First-principles data

AgAuBa2P2 in P-6m2 was studied in r2SCAN+rVV10, where its elastic modulus c11 equals 132 GPa, its elastic modulus c12 equals 42.9 GPa, its elastic modulus c13 equals 34.4 GPa, its elastic modulus c33 equals 91.0 GPa and its elastic modulus c44 equals 34.9 GPa.
Nb3CoAl3Si2 in P-62m was studied in DFT (r2SCAN), where its imaginary part of the interband dielectric function at 3 eV equals 16 and its imaginary part of the interband dielectric function at 5 eV equals 13.
Within DFT (r2SCAN), In2O7Ti2 in C2/m (600 K) is found to have a κ_lat of 3.2 W/m-K, a lattice thermal conductivity κ_l in the absence of isotopic disorder of 3.2 W/m-K, a lattice thermal conductivity κ_L for 100 nm grains of 2.5 W/m-K, a phononic thermal diffusivity of 1.1 mm²/s, an isochoric heat capacity Cv of 2.79 MJ/(m³ K) and a heat-capacity-weighted anharmonic phonon linewidth as a percentage of frequency of 7.2.
Within PET-OMat-S (machine-learned potential), HfWZr2C4 in Pmmm is found to have a bulk elastic modulus of 250 GPa.
As2Te5 in C2/m was studied in r2SCAN+rVV10, where its As-projected ⟨ω_ph⟩ equals 136 cm^-1 and its Te-projected ⟨ω_ph⟩ equals 89 cm^-1.
CdO(100)/BaHI(001) was studied in r2SCAN+rVV10 with HSE06 band edges, where its valence band step from BaHI to CdO equals 0.81 eV and its conduction band step from BaHI to CdO equals -1.81 eV.
Within r2SCAN with HSE06 band edges, a native indium interstitial in orthorhombic AgInS2 (growth conditions giving the lowest defect formation energy) (remark: further charges may be stable) is found to have a formation energy at the VBM for charge state +1 of 1.24 eV and a formation energy at the VBM for charge state 0 of 2.82 eV.
Within PBEsol+DMFT, Mn2PbSiY in I4mm (fixed YMn2GeSi cell) is found to have a theoretical band-gap energy of 0.00 eV.
CCr2PtW in P4/mmm (fixed WCr2PtN cell) was studied in SCAN, where its net spin moment equals 0.00 μB/atom.
YScCuAg in F-43m was studied in PET-OMat-S (machine-learned potential), where its formation energy equals -0.25 eV per atom.
Within r2SCAN+rVV10, an arsenic-for-tellurium substitution in cubic antiperovskite HNa3Te (1 of 8 replaced) is found to have a net μ_spin per cell of 1 Bohr magnetons and a largest single-site spin moment (m_max) of 0.606 Bohr magnetons.
Within r2SCAN+rVV10 with HSE06 band edges, Cu2CdGeSe4(001)/AlInP2(001) [zincblende (100)] is found to have a valence band step from AlInP2 to Cu2CdGeSe4 of -0.46 eV and a conduction band step from AlInP2 to Cu2CdGeSe4 of -1.82 eV.
Within r2SCAN+rVV10, KBeSnCl5 in C2/c is found to have a distance between the nearest beryllium and chlorine atoms of 2.03 Å, a distance between the nearest tin and chlorine atoms of 2.69 Å and a distance between the nearest potassium and chlorine atoms of 2.98 Å.
ferberite (FeWO4) in P2/c was studied in r2SCAN+U+rVV10, where its net spin moment equals 0.00 μB/atom.
Co3Fe5NiPt in P4mm was studied in MACE-MPA-0 (machine-learned potential) (remark: doubtful: it relaxed to a cell whose proportions differ from the given one's by over 8%; without LO-TO splitting), where its ω_max(Γ) equals 251 cm^-1.
Within DFT (r2SCAN), CrIr2Ni in I4/mmm is found to have a magnetic moment at the Cr site of 2.12 Bohr magnetons, a magnetic moment at the Ni site of -0.82 Bohr magnetons and a magnetic moment at the Ir site of -0.47 Bohr magnetons.
Within DFT (r2SCAN), YbGaAl in P63/mmc is found to have a formation energy of -0.54 eV per atom.
Within DFT (r2SCAN), CaBi4Ti4O15 in Cmc21 is found to have a m*_h,b of 4.2 m_e and a m_h* (∥ c) of 6.4 m_e.
Within PET-MAD-S 1.6+D3(BJ) (machine-learned potential), AuS2Sb in Cm is found to have a V/N of 23.5 Å^3/atom.
Within DFT (r2SCAN), B6Nb2Ti2V in Cmmm is found to have a plasma frequency ω_p of 3.40 eV, a r.m.s. Fermi speed of 4.68 ×10⁵ m/s, a ρ_0λ product of 21.2 ×10⁻¹⁶ Ω m², a lowest free-carrier plasma energy of 2.47 eV, a maximum plasma energy ħω_p of 4.07 eV and a ρλ along the most favorable axis of 15.4 ×10⁻¹⁶ Ω m².
A neutral Sr-on-La antisite (site 3 of 3) in SrLa3Ti4O12 in Pmm2 (40-atom cell, from the pure elements) was studied in r2SCAN+SOC, where its defect formation enthalpy ΔH_f equals -0.07 eV.
Sb3Cd on amorphous ZrO2 was studied in r2SCAN with HSE06 band edges (remark: a learned potential made the glass; doubtful), where its p-SBH equals 3.562 eV.
In2STe3Zn in P1 was studied in r2SCAN+rVV10, where its average Bader charge of Zn equals 0.67 e, its average Bader charge of In equals 0.93 e, its average Bader charge of Te equals -0.54 e and its average Bader charge of S equals -0.92 e.
B6CaRh12 in R-3m was studied in DFT (r2SCAN), where its B quadrupolar coupling magnitude equals 0.601 MHz and its max. NQR freq. (B) equals 0.328 MHz.